* ZnPbHg$_{6}$Se$_{8}$ (zinc lead mercury selenide) in Pm: DFT-LDA (remark: doubtful: it includes the strain energy of another functional's geometry) formation energy -0.23 eV per atom
* BeTe in F-43m, +1.2% biaxial strain in the (110) plane: WC volume 22.5 Å³ per atom
* Sr-Pt-Ga compound Sr$_{2}$PtGa$_{10}$ in I4/mmm: r²SCAN colour CIELAB (L*) 80, colour CIELAB (a*) 0.00, colour CIELAB (b*) -2, colour CIELAB (C*) 2
* AgAl$_{3}$Sb$_{2}$Te$_{2}$ in P$\bar{4}$m2, temperature: 300: Boltzmann equation in PET-MAD, on a structure that the potential relaxed and DFT didn't mean lattice thermal conductivity at 300 K by the Boltzmann equation in a learned potential 4.70 W/(m K), lattice thermal conductivity in its best direction at 300 K by the Boltzmann equation in a learned potential 5.68 W/(m K), lattice thermal conductivity in its worst direction at 300 K by the Boltzmann equation in a learned potential 2.74 W/(m K), ratio of the best direction's lattice thermal conductivity to the worst's at 300 K by the Boltzmann equation in a learned potential 2.07, mean lattice thermal conductivity with one isotope of each element at 300 K by the Boltzmann equation in a learned potential 4.76 W/(m K), mean width of the phonons, as a share of their frequency, at 300 K by the Boltzmann equation in a learned potential 1.07 %
* Rb$_{2}$NaNpS$_{4}$ (rubidium sodium neptunium sulfide) in P2/m: r²SCAN+rVV10 formation energy -1.52 eV per atom
* Cs$_{3}$Sr$_{2}$CaBr$_{9}$ (cesium strontium calcium bromide) in P$\bar{3}$m1: r²SCAN+rVV10 shifted to the HSE06 gap onset of direct absorption at 1 per μm 5.77 eV, computed onset above band gap 0.26 eV, onset of direct absorption at 10 per μm 6.41 eV, direct absorption at 589 nm 0.00 per μm, efficiency of an ideal solar cell 0.5 μm thick by direct absorption 0.0 %
* LaS$_{2}$ (lanthanum sulfide) in Pnma, (100) slab, half a layer of S termination above half a layer of S, LaS, LaS and S: r²SCAN tensile surface stress averaged over directions 0.2 N/m
* La-Ir-Cu-Al compound LaIrCuAl$_{5}$ in Imm2: r²SCAN reflectance (450 nm) 57 %, reflectance (550 nm) 59 %, reflectance (633 nm) 57 %, reflectance (650 nm) 57 %
* Mo$_{3}$B$_{4}$ (molybdenum boride) in Immm: PET-OMat-S (machine-learned potential) formation energy -0.43 eV per atom
* Ba$_{3}$AsP in P2$_{1}$/c: r²SCAN+rVV10 elastic constant (C11) 63.1 GPa, elastic constant (C12) 22.4 GPa, elastic constant (C13) 23.4 GPa, elastic constant (C22) 50.6 GPa, elastic constant (C23) 13.3 GPa, elastic constant (C33) 46.4 GPa
* Si$_{2}$(CN$_{2}$)N$_{2}$ in Aea2, Mo in an interstitial position, in equilibrium with the host's decomposition products: r²SCAN with HSE06 band edges formation energy with Fermi level at valence band top (charge -3) 18.43 eV, formation energy with Fermi level at valence band top (charge -4) 23.95 eV
* Na3(CO3)F in R-3c: r²SCAN field gradient Vzz (Na) -0.83 ×10²¹ V/m², field gradient's asymmetry (Na) 0.57, quadrupole coupling size (Na) 2.08 MHz, highest NQR line (Na) 1.09 MHz, field gradient Vzz (C) 3.09 ×10²¹ V/m², field gradient's asymmetry (C) 0.00
* SiF$_{4}$ in C2/c, (001) in-plane biaxial strain of +2%: HSE06+D3 (remark: doubtful) hole mass (harmonic mean over directions) 7.553 m_e
* KCa$_{2}$InCl$_{6}$ (potassium calcium indium chloride) in R3: DFT-LDA electron effective mass 0.67 electron masses
* TiSbCO5 in Cmce: r²SCAN+U+rVV10 computed least direct gap 1.74 eV
* Mo2P in P21/m: r²SCAN elastic constant (C11) 466 GPa, elastic constant (C12) 134 GPa, elastic constant (C13) 177 GPa, elastic constant (C22) 347 GPa, elastic constant (C23) 168 GPa, elastic constant (C33) 475 GPa